Calculations on ScTaRu2 intermetallic [No. 225] with r2SCAN yield an interband contribution to ε2 at 0.5 eV of 86, an interband contribution to ε2 at 0.75 eV of 40, an interband contribution to ε2 at 1 eV of 25, an interband contribution to ε2 at 1.25 eV of 25, an interband contribution to ε2 at 1.5 eV of 27 and an interband contribution to ε2 at 2 eV of 22.

With r2SCAN, we obtain for Ti5Ru4Au intermetallic [No. 123] a total DOS at the Fermi energy calculated with SOC of 0.45 per eV per atom.

Calculations on ordered Hf0.5Ti0.5In [No. 123] with r2SCAN yield a mean Bader charge on hafnium atoms of 0.82 e, a mean Bader charge on titanium atoms of 0.85 e and a mean Bader charge on indium atoms of -0.83 e.

With r2SCAN, we obtain for ZrTi2Rh3 intermetallic [No. 123] an EFG Vzz (Zr) of -7.93 ×10²¹ V/m², an EFG asymmetry (Zr) of 0.00, an absolute value of the nuclear quadrupole coupling constant of zirconium of 33.8 MHz, a maximum zirconium nuclear quadrupole resonance (NQR) frequency of 10.1 MHz, an EFG Vzz (Ti) of 1.03 ×10²¹ V/m² and an EFG asymmetry (Ti) of 0.00.

Calculations on Pm-3m LaMg(110) on Fm-3m Cu(111), fit 3 with r2SCAN+rVV10 yield an ideal work of separation of 2.58 J/m², a closest atomic contact across the interface of 2.53 Å and a work function difference (LaMg minus Cu) of -1.58 eV.

Calculations on a (112)-oriented surface of YFeRh4Ga2 intermetallic [No. 123] (terminated by 2 Rh over YFeGa2) with r2SCAN yield a magnetization integrated within the sphere around each topmost Rh atom of 0.20 μ_B and a magnetization integrated within the sphere around each topmost Fe atom of 3.42 μ_B.

Calculations on calcium copper germanide (CaCuGe3) [No. 10] with r2SCAN yield a volume-normalized absorption cross section of a small nanosphere in water (400–700 nm) of 14 μm²/μm³ and a volume-normalized absorption cross section of a small nanosphere in water (700–1350 nm) of 5.2 μm²/μm³.

With r2SCAN + SOC, we obtain for gallium telluride (GaTe) [No. 160] (remark: The undoped crystal's own electrons and holes change the coefficient by 10 μV/K or more up to 10¹⁸ per cm³ at 600 K and up to 10¹⁹ at 900 K, and the second set's often at heavier doping and lower temperature too. Those values hang on the gap, and on giving electrons and holes the same relaxation time. r2SCAN usually makes a gap too narrow. HSE06 gives these bands a gap of 0.87 eV) an intrinsic S at T = 300 K (DOS scattering model) of 460 μV K⁻¹, an intrinsic S at T = 600 K (DOS scattering model) of 193 μV K⁻¹ and an intrinsic S at T = 900 K (DOS scattering model) of 118 μV K⁻¹.

With r2SCAN+rVV10, we obtain for a-Al2O3-SiO2-MgO-SrO (molar ratio 25.8:32.7:23.9:17.6) (remark: a learned potential made the glass; this method failed its lab check; its conductivities tend to be low) a diffuson thermal conductivity (Allen-Feldman) at 300 K of 0.959 W/(m K) and a thermal diffusivity D at T = 300 K of 0.448 mm²/s.

With r2SCAN with HSE06 band edges, we obtain for a silicon-on-phosphorus substitution in silver cadmium phosphide (Ag2Cd3P10) [No. 160] (site 3a: 0 0 0.53) an ε(0/-1) − Ev of 0.58 eV and an Ec − ε(0/-1) of 0.95 eV.

With r2SCAN, we obtain for yttrium manganese sulfide (Y2MnS4) [No. 36] a K/G of 2.13, a longitudinal sound velocity of 5.57 km s⁻¹, a transverse elastic wave velocity vt of 2.99 km s⁻¹, an average elastic wave velocity vm of 3.34 km s⁻¹, a Debye temperature θD of 357 K and a minimum lattice thermal conductivity κ_min of 0.83 W/(m K).

Calculations on C20H12F6O4 [No. 2] with HSE06 yield a theoretical smallest valence-to-conduction band separation at the same k-point of 3.09 eV and a bandgap calculated with spin–orbit coupling (SOC) of 3.09 eV.

With r2SCAN, we obtain for Y3GeN2 [P63/mmc] a N_4d(EF) of Y in states/(eV·Y atom) of 0.24, a N_4s(EF) of Ge in states/(eV·Ge atom) of 0.010, a N_4p(EF) of Ge in states/(eV·Ge atom) of 0.21 and a N_2p(EF) of N in states/(eV·N atom) of 0.012.

With r2SCAN, we obtain for Ni3RhZn4 [Pmmm] a hyperbolic bandwidth of 0.00 eV and an avg. Im ε_inter for λ from 800 to 2500 nm of 30.

With r2SCAN, we obtain for Sr2Sc2(B2O5)(BO3)2 [P-1] a mean atoms-in-molecules (AIM) basin volume for Sr of 16.5 Å³, a mean atoms-in-molecules (AIM) basin volume for Sc of 8.4 Å³, a mean atoms-in-molecules (AIM) basin volume for B of 1.5 Å³ and a mean atoms-in-molecules (AIM) basin volume for O of 15.0 Å³.

Calculations on VCrC [P3m1] with MACE-MPA-0 (machine-learned potential) yield a C44 of 83.39 GPa, a Voigt-Reuss-Hill Poisson ratio ν_VRH of 0.320, a longitudinal sound speed in the polycrystalline material of 8.269 km s⁻¹, an isotropic aggregate VS of 4.258 km s⁻¹ and a θD^el of 653.1 K.

With r2SCAN, we obtain for Ba3P4O13 [No. 1] a mean atoms-in-molecules (AIM) basin volume for Ba of 24.5 Å³, a mean atoms-in-molecules (AIM) basin volume for P of 2.8 Å³ and a mean atoms-in-molecules (AIM) basin volume for O of 16.8 Å³.

With r2SCAN+rVV10 with HSE06 band edges, we obtain for a chlorine-on-fluorine substitution in Sn(PF6)F [No. 1] (site 1a: 0.54 0.92 0.87) an ε(+1/0) − Ev of 1.91 eV and an Ec − ε(+1/0) of 4.34 eV.

Calculations on a SrSi6N8(010) [Imm2]/InBO3(10-14) [R-3c] junction with r2SCAN+rVV10 with HSE06 band edges yield a ΔEv (SrSi6N8 relative to InBO3) of 1.84 eV and a ΔEc (SrSi6N8 relative to InBO3) of 1.52 eV.

With HSE06 + SOC, we obtain for negative charge carriers (e⁻) in BaMg2Pb2 intermetallic [No. 129] a thermoelectric power (TEP) at 900 K with doping of 1e+18 per cubic centimetre of -45 μV K⁻¹, a thermoelectric power (TEP) at 900 K with doping of 1e+19 per cubic centimetre of -45 μV K⁻¹ and a thermoelectric power (TEP) at 900 K with doping of 1e+20 per cubic centimetre of -42 μV K⁻¹.

Calculations on CoGa2S4 [I-4] (at 600 K) with r2SCAN yield a 50% quantile of the κL-weighted phonon frequency distribution for a 100 nm grain size of 65 cm-1 and a 90% quantile of the κL-weighted phonon frequency distribution for a 100 nm grain size of 117 cm-1.

With r2SCAN+rVV10, we obtain for sodium thallium terbium chloride (Na2TlTbCl6) [No. 146] a conduction-band effective mass of 4.20 m_e.

With r2SCAN, we obtain for Cr3FeAl2 [P4mm] a Cr 3d electron count per atom (filled states) of 5.2, an occupied Cr 3d band centre relative to EF of -2.42 eV, a Fe 3d electron count per atom (filled states) of 6.7, an occupied Fe 3d band centre relative to EF of -3.25 eV, an Al 3p electron count per atom (filled states) of 2.4 and an occupied Al 3p band centre relative to EF of -3.79 eV.

Calculations on hafnium tungsten silicide (HfWSi) [No. 62] with r2SCAN yield a reflectivity (450 nm) of 50 %, a reflectivity (550 nm) of 50 %, a reflectivity (633 nm) of 51 % and a reflectivity (650 nm) of 51 %.